First-principles data

When a (112̄0) slab of KBrF₆ (potassium hexafluorobromate(V)) in R3̄m (11.5 Å thick layer) is calculated with HSE06, the computed band gap is 5.12 eV.
We ran r2SCAN on Y₆Al₂SiS₁₄ in P3 and found that its rms displacement at 298 K (S, c) is 0.094 Å and its rms displacement at 298 K (S, perpendicular to c) is 0.087 Å.
We ran r2SCAN on PdGaAl in I4mm and found that its electrons per atom (filled shells, Pd 4d) is 9.3, its band centre from the Fermi level (filled shells, Pd 4d) is -4.26 eV, its electrons per atom (filled shells, Ga 4s) is 1.1, its band centre from the Fermi level (filled shells, Ga 4s) is -7.04 eV, its electrons per atom (filled shells, Ga 4p) is 2.2 and its band centre from the Fermi level (filled shells, Ga 4p) is -4.45 eV.
We ran r2SCAN on CaNi₄P₃ in P4/mmm and found that its formation energy is -0.76 eV/atom.
We ran r2SCAN on Zr₂MnNi₃ in P6₃/mmc and found that its log moment slope with log volume is 1.27 and its hydrostatic bulk modulus is 152 GPa.
When CdPbP₂ in I4̄2d is calculated with LDA, the lowest optical phonon at the zone centre (negative if imaginary) is 51.19 cm⁻¹.
When Nb₂Co₆B in Fm3̄m is calculated with r2SCAN, the interband ε2 (3 eV) is 22 and the interband ε2 (5 eV) is 11.
When the (10-10) surface of Mg4RhIrGe2 in P-6m2 (ending in half a plane of Ge over Mg2Ir) is calculated with r2SCAN, the work function is 4.05 eV.
We ran r2SCAN on Ca₃Ir₄Al₇ in C2/m and found that its electrons per atom (filled shells, Ir 5d) is 8.4, its band centre from the Fermi level (filled shells, Ir 5d) is -2.75 eV, its electrons per atom (filled shells, Al 3p) is 2.2 and its band centre from the Fermi level (filled shells, Al 3p) is -3.40 eV.
We ran r2SCAN on RuNbO₄ in I4₁md and found that its bulk over shear modulus is 2.49, its longitudinal sound speed is 7.74 km/s, its transverse sound speed is 3.96 km/s, its mean sound speed is 4.43 km/s, its Debye temperature is 590 K and its minimum lattice thermal conductivity is 1.7 W/(m K).
When Ba₃Sn₈Bi in P3m1 is calculated with r2SCAN, the unscreened plasma energy of free electrons is 2.04 eV, the least unscreened plasma energy over polarisations is 1.87 eV, the lowest plasmon is 11.42 eV, the plasmonic quality −ε1/ε2 at 633 nm is 0.37, the sunlight absorbed by an opaque piece is 33 % and the daylight through a 10 nm film is 19 %.
When NaLi₂BrI₂ in I4/mmm (3 GPa) is calculated with AM05, the static dielectric constant is 9.8.